According to r²SCAN+rVV10, Tl2SnSb2S6 in P-3 has a density of 5.42 g/cm^3, an E<sub>hull</sub> (compound itself excluded from the hull) of 19 meV/atom and a cohesion energy of 3.33 eV atom⁻¹.